{"compound": "Ni₄Zn₃Al", "space_group": "P4/mmm, no. 123", "method": "DFT (r2SCAN)", "volume of the conventional unit cell [Å³]": 92.96, "number of atoms in the cell": 8, "volume per atom [Å³]": 11.62}
{"compound": "Al₇GaP₂As₆", "space_group": "Pmm2, no. 25", "method": "PET-MAD-S 1.6 (machine-learned potential)", "volume of the conventional unit cell [Å³]": 356.7, "number of atoms in the cell": 16}
{"compound": "InGaAlN₃", "space_group": "Cm, no. 8", "method": "DFT (r2SCAN)", "volume of the conventional unit cell (12 atoms) [Å³]": 147.6}
{"compound": "YPb3", "space_group": "Pm-3m", "method": "DFT-PBE", "volume of the conventional unit cell (Z = 1) [Å³]": 117.2, "volume per atom [Å³]": 29.31}
{"compound": "ZnSe", "space_group": "R3m, no. 160", "method": "Stillinger-Weber (force field)", "volume of the conventional unit cell (hexagonal axes) [Å³]": 683.3, "number of atoms in the cell": 30}
{"compound": "RuIrAgMo", "space_group": "P3m1, no. 156", "method": "DFT-PBE", "volume of the conventional unit cell [Å³]": 61.44, "number of atoms in the cell": 4}
{"compound": "Nb2Rh", "space_group": "I4/mcm", "method": "DFT-PBEsol", "volume of the conventional unit cell (12 atoms) [Å³]": 200.7}
{"compound": "ZnSnO₃", "space_group": "R3c, no. 161", "method": "DFT (r2SCAN)", "volume of the conventional unit cell (hexagonal axes, Z = 6) [Å³]": 337.2}
{"compound": "K₂PtS₂", "space_group": "Immm, no. 71", "method": "OFR2", "volume of the conventional unit cell (10 atoms) [Å³]": 235.3}
{"compound": "GeV₄C₄Sn", "space_group": "Imm2, no. 44", "method": "DFT-PBEsol", "volume of the conventional unit cell [Å³]": 276.2, "number of formula units Z": 2}
{"compound": "NbVPt₁₄", "space_group": "P-1, no. 2", "method": "SevenNet-0 (machine-learned potential)", "volume of the conventional unit cell (Z = 1) [Å³]": 251.0}
{"compound": "ScSeF", "space_group": "Cmcm", "method": "DFT (r2SCAN)", "volume of the conventional unit cell (Z = 4) [Å³]": 219.1}